r2SCAN+U gives SrCoF4 [I4/mcm] a density-of-states mass of conduction electrons of 2.2 m_e, an effective conduction band density of states (300 K) of 8.3e+19 cm^-3, a CB1–CB2 separation within the CBM spin channel of 0.40 eV, a hole effective mass m$_{h}$* of 31 m_e, a m$_{dh}$* of 18 m_e and an effective density of states at the valence band edge at 300 K of 1.8e+21 cm^-3.

r2SCAN+rVV10 predicts that AgHN$_{2}$O$_{6}$ [C2/c, no. 15] has a density-of-states mass of conduction electrons of 12 m_e, an effective conduction band density of states (300 K) of 1e+21 cm^-3, an E$_{CB2}$ − E$_{CB1}$ of 0.00 eV, a hole effective mass m$_{h}$* of 3.2 m_e, a m$_{dh}$* of 6.3 m_e and an effective density of states at the valence band edge at 300 K of 3.9e+20 cm^-3.